DFT results

1. Cu₂NiSn₃ (space group #65): r2SCAN net magnetic moment μ 0.0 μB/atom
2. F₁₂MnO₂Rb₂Zr₃ (space group #44): r²SCAN+U+rVV10 (remark: the magnetic order is undecided) net magnetic moment μ 0.0 μB/atom